Simulation summary

* Hf6RuTeSe (space group P-6): HSE06 cell volume V (9 atoms) 180.6 Å³, volume per atom 20.06 Å³
* Mg3NF3 (space group Pm-3m): r2SCAN cell volume (7 atoms) 73.70 Å³